DFT results

GaCr(BO3)2 in R-3, at 600 K; r2SCAN+U; cubic force at classical thermal amplitudes (% of harmonic) 17; four-phonon share of heat-carrying phonon scattering in per cent 6; Wigner coherence term as a percentage of total κL 5
K2CoO2 (potassium cobalt oxide) in #14, temp. 300 K; r2SCAN+U; cubic force at classical thermal amplitudes (% of harmonic) 25; four-phonon share of heat-carrying phonon scattering in per cent 19; Wigner coherence term as a percentage of total κL 23